{"formula": "hexagonal Er5Ge3N", "sg": "P6_3/mcm", "xc": "HSE06 hybrid DFT", "remark": "4f levels left out", "computed band gap [eV]": 0.00}
{"formula": "monoclinic Rb3PuCl6", "sg": "P2_1/c", "xc": "HSE06 hybrid DFT", "computed band gap [eV]": 3.78}
{"formula": "B2 CoGa", "sg": "Pm-3m", "case": "+2.4% uniaxial strain along [001]", "xc": "PBEsol+DMFT", "computed band gap [eV]": 0.00}
{"formula": "orthorhombic TiIBr", "sg": "Pmn2_1", "xc": "r2SCAN+U+rVV10", "computed band gap [eV]": 2.08}
{"formula": "orthorhombic InGaO3", "sg": "Pna2_1", "observed": "InGaO3 (β-Ga2O3 type, C2/m): band gap = 3.3 eV (approximate)", "xc": "HSE06 hybrid DFT", "computed band gap [eV]": 3.27}
{"formula": "cubic Ir2CoGa", "sg": "Fm-3m", "xc": "HSE06 hybrid DFT", "computed band gap [eV]": 0.00}
{"formula": "monoclinic K3Pu2SbTe6", "sg": "C2/m", "xc": "HSE06 hybrid DFT", "computed band gap [eV]": 1.96}
{"formula": "orthorhombic TaNiAl", "sg": "Imma", "case": "on the lattice of TaAgAl", "xc": "rev-vdW-DF2", "computed band gap [eV]": 0.00}
{"formula": "orthorhombic Sc2Ni2Zn", "sg": "Immm", "case": "-2.25% biaxial strain in the (010) plane, other dimensions held", "xc": "EV93", "computed band gap [eV]": 0.00}
{"formula": "monoclinic ordered Sn0.875Ge0.125", "sg": "Cm", "case": "at 4 GPa", "xc": "HSE06 hybrid DFT", "computed band gap [eV]": 0.00}
{"formula": "monoclinic CsAlTe2", "sg": "C2/c", "xc": "HSE06 hybrid DFT", "computed band gap [eV]": 2.78}
{"formula": "Ni0.75Mg0.25TiO3", "sg": "R-3", "case": "random alloy", "xc": "HSE06 hybrid DFT", "computed band gap [eV]": 4.34}
{"formula": "1T-TiSeS", "xc": "HSE06 hybrid DFT", "computed band gap [eV]": 0.18}
{"formula": "MgAl2SiN4", "sg": "Pmn21", "xc": "HSE06 hybrid DFT", "computed band gap [eV]": 5.66}
{"formula": "rhombohedral ordered Cd0.5Zn0.5Se0.5Te0.5", "sg": "R3m", "case": "+0.8% biaxial strain in the (10-10) plane", "xc": "DD-RSH-CAM", "computed band gap [eV]": 1.66}
{"formula": "rock-salt SrO", "sg": "Fm-3m", "observed": "band gap = 5.8 eV", "xc": "MS2", "computed band gap [eV]": 3.59}
{"formula": "monoclinic AgSi2As3", "sg": "Cc", "xc": "HSE06+D3", "computed band gap [eV]": 0.63}
{"formula": "orthorhombic ScPoBr", "sg": "Pmmn", "case": "isolated sheet, 2 layers", "xc": "vdW-DF-cx", "computed band gap [eV]": 0.21}
{"formula": "trigonal BaYOsO6", "sg": "P312", "xc": "HSE06 hybrid DFT", "computed band gap [eV]": 1.29}
{"formula": "triclinic ZrSnPt2Se8", "sg": "P1", "case": "+2% biaxial strain in the (001) plane", "xc": "rev-vdW-DF2", "computed band gap [eV]": 0.40}
{"formula": "monoclinic C2H8FN4O4P", "sg": "Cc", "case": "-2.4% uniaxial strain along [001]", "xc": "r2SCAN+D3(BJ)", "computed band gap [eV]": 5.56}
{"formula": "orthorhombic BaLa2In2S7", "sg": "Pbam", "case": "on the r2SCAN structure", "xc": "HSE06 hybrid DFT", "computed band gap [eV]": 2.24}
{"formula": "hexagonal LaSiAl", "sg": "P6_3/mmc", "xc": "HSE06 hybrid DFT", "computed band gap [eV]": 0.00}
{"formula": "zincblende aluminium arsenide", "case": "+3% uniaxial strain along [110]", "observed": "unstrained AlAs (F-43m): band gap = 2.16 eV (approximate)", "xc": "r2SCAN meta-GGA", "computed band gap [eV]": 1.59}